With r²SCAN+rVV10 and r²SCAN, we obtain for MgTe₂Zn (Pmc2₁) a most intense Raman peak of 74 cm⁻¹, a percentage contribution of the strongest mode to the total integrated Raman intensity of 34, a scattering efficiency per unit path length and solid angle of the strongest Raman peak of 42 ×10⁻⁹ per cm per sr, a Raman scattering efficiency dS/dΩ summed over all modes of 120 ×10⁻⁹ per cm per sr and a mean ε_∞ of 6.17.

Calculations on AgLa₃S₇Si (P6₃) with DFT (r2SCAN) yield a most intense Raman peak of 392 cm⁻¹, a percentage contribution of the strongest mode to the total integrated Raman intensity of 20, a scattering efficiency per unit path length and solid angle of the strongest Raman peak of 290 ×10⁻⁹ per cm per sr, a Raman scattering efficiency dS/dΩ summed over all modes of 1400 ×10⁻⁹ per cm per sr and a mean ε_∞ of 6.49.

With r²SCAN+rVV10 and r²SCAN, we obtain for AuInSe₂ (I4̄2m) a most intense Raman peak of 206 cm⁻¹, a percentage contribution of the strongest mode to the total integrated Raman intensity of 31, a scattering efficiency per unit path length and solid angle of the strongest Raman peak of 2800 ×10⁻⁹ per cm per sr, a Raman scattering efficiency dS/dΩ summed over all modes of 9000 ×10⁻⁹ per cm per sr and a mean ε_∞ of 6.92.